[r2SCAN + SOC] Y3CuSnS7 in P63, #173, hole transport: S (600 K, doping 1e+18 cm⁻³) = 659 μV/K, S (600 K, doping 1e+19 cm⁻³) = 461 μV/K, S (600 K, doping 1e+20 cm⁻³) = 267 μV/K, S (600 K, doping 1e+21 cm⁻³) = 89 μV/K
[r2SCAN + SOC] MgSn(SO4)2 in C2/m, #12, hole transport: S (600 K, doping 1e+18 cm⁻³) = 740 μV/K, S (600 K, doping 1e+19 cm⁻³) = 541 μV/K, S (600 K, doping 1e+20 cm⁻³) = 344 μV/K, S (600 K, doping 1e+21 cm⁻³) = 152 μV/K
[HSE06 + SOC] orthorhombic GeS, n-type conduction: S (600 K, doping 1e+18 cm⁻³) = -661 μV/K, S (600 K, doping 1e+19 cm⁻³) = -463 μV/K, S (600 K, doping 1e+20 cm⁻³) = -268 μV/K, S (600 K, doping 1e+21 cm⁻³) = -93 μV/K
[r2SCAN + SOC] Ba5In4Te4S7 in Imm2, #44, hole transport: S (600 K, doping 1e+18 cm⁻³) = 542 μV/K, S (600 K, doping 1e+19 cm⁻³) = 344 μV/K, S (600 K, doping 1e+20 cm⁻³) = 151 μV/K, S (600 K, doping 1e+21 cm⁻³) = 36 μV/K
[r2SCAN + SOC] MgPTe3 in C2/m, #12, n-type conduction (remark: The undoped crystal's own electrons and holes change the coefficient by 10 μV/K or more up to 10¹⁸ per cm³ at 900 K, and the second set's often at heavier doping and lower temperature too. Those values hang on the gap, and on giving electrons and holes the same relaxation time. r2SCAN usually makes a gap too narrow. HSE06 gives these bands a gap of 1.44 eV): S (600 K, doping 1e+18 cm⁻³) = -592 μV/K, S (600 K, doping 1e+19 cm⁻³) = -395 μV/K, S (600 K, doping 1e+20 cm⁻³) = -214 μV/K, S (600 K, doping 1e+21 cm⁻³) = -80 μV/K
[HSE06 + SOC] BaCu2P2S6 in P-1, #2, hole transport: S (600 K, doping 1e+18 cm⁻³) = 713 μV/K, S (600 K, doping 1e+19 cm⁻³) = 515 μV/K, S (600 K, doping 1e+20 cm⁻³) = 321 μV/K, S (600 K, doping 1e+21 cm⁻³) = 145 μV/K
[HSE06 + SOC] Tl2SiSe3 in P-1, #2, n-type conduction: S (600 K, doping 1e+18 cm⁻³) = -663 μV/K, S (600 K, doping 1e+19 cm⁻³) = -465 μV/K, S (600 K, doping 1e+20 cm⁻³) = -272 μV/K, S (600 K, doping 1e+21 cm⁻³) = -98 μV/K
[r2SCAN + SOC] α-SrTa2O6, hole transport (remark: The holes are so heavy that they may hop rather than move in bands, which the calculation assumes): S (600 K, doping 1e+18 cm⁻³) = 827 μV/K, S (600 K, doping 1e+19 cm⁻³) = 629 μV/K, S (600 K, doping 1e+20 cm⁻³) = 430 μV/K, S (600 K, doping 1e+21 cm⁻³) = 231 μV/K